Computed values

r2SCAN+U run on triclinic Ga7RhTi8F48 (P-1, No. 2) finished: volume of the unit cell = 799.4 Å³, number of atoms in the cell = 64, volume per atom = 12.49 Å³
DFT-LDA run on cubic YRh3Ga (Pm-3m, No. 221) finished: conventional cell volume (5 atoms) = 89.84 Å³